First-principles data

[HSE06] BaGeOF4 in Pbcm, F on O's site: transition level above valence band (+1/-1) = 4.44 eV, transition level below conduction band (+1/-1) = 1.84 eV
[r²SCAN with HSE06 band edges] K3ErSi3O8(OH)2 in Pnma, Er on K's site, site 4c at 0.13 0.25 0.08 (remark: further charges may be stable; 4f levels left out): transition level above valence band (+2/+1) = 5.25 eV, transition level below conduction band (+2/+1) = 1.28 eV, transition level above valence band (+1/0) = 6.18 eV, transition level below conduction band (+1/0) = 0.35 eV
[r²SCAN+rVV10 with HSE06 band edges] Sr3ScP3 in P2_1/c, S on the P site, site multiplicity 4, Wyckoff letter e, coordinates 0.38 0.08 0.66 (remark: further charges may be stable): transition level above valence band (+1/0) = 1.99 eV, transition level below conduction band (+1/0) = 0.36 eV
[HSE06] barium borophosphate in P3_221, missing Ba atom (remark: further charges may be stable): transition level above valence band (+2/+1) = 0.29 eV, transition level below conduction band (+2/+1) = 7.24 eV, transition level above valence band (+1/-1) = 0.94 eV, transition level below conduction band (+1/-1) = 6.59 eV, transition level above valence band (-1/-2) = 1.06 eV, transition level below conduction band (-1/-2) = 6.47 eV
[HSE06] rock-salt yttrium mononitride, O on the N site (remark: further charges may be stable): transition level above valence band (+1/0) = 1.10 eV, transition level below conduction band (+1/0) = 0.00 eV
[HSE06] antimony(III) sulfate in P2_1/c, missing O atom, site multiplicity 4, Wyckoff letter e, coordinates 0.21 0.06 0.07: transition level above valence band (+2/0) = 1.98 eV, transition level below conduction band (+2/0) = 3.60 eV
[r²SCAN with HSE06 band edges] Mg2HfO4 in C2/m, missing O atom, lattice site 4i, frac. coords [0.16, 0, 0.32] (remark: further charges may be stable): transition level above valence band (+2/+1) = 3.09 eV, transition level below conduction band (+2/+1) = 2.40 eV, transition level above valence band (+1/0) = 3.95 eV, transition level below conduction band (+1/0) = 1.54 eV
[DD-RSH-CAM] aluminum nitride in P4_2/mnm, Ti on the Al site: transition level above valence band (+1/0) = 3.73 eV, transition level below conduction band (+1/0) = 2.40 eV, transition level above valence band (0/-1) = 5.70 eV
[HSE06] cubic calcium fluoride, vacancy–La defect pair (v_F–La_Ca) (remark: La_Ca–v_F(+2) is lower with its parts further apart): transition level above valence band (+2/+1) = 6.67 eV, transition level below conduction band (+2/+1) = 2.78 eV
[r²SCAN with HSE06 band edges] Ba2Ge in Pnma, interstitial H (remark: further charges may be stable): transition level above valence band (+1/-1) = 0.20 eV, transition level below conduction band (+1/-1) = 0.11 eV
[HSE06] IrSiS in P21/c, interstitial H (remark: further charges may be stable): transition level above valence band (+1/-1) = 1.27 eV, transition level below conduction band (+1/-1) = 0.54 eV
[r²SCAN+rVV10 with HSE06 band edges] BiIn2GaS6 in P2_1/m, missing S atom, site multiplicity 2, Wyckoff letter e, coordinates 0.01 0.25 0.78 (remark: further charges may be stable): transition level above valence band (+2/0) = 1.43 eV, transition level below conduction band (+2/0) = 1.29 eV, transition level above valence band (0/-2) = 2.12 eV, transition level below conduction band (0/-2) = 0.60 eV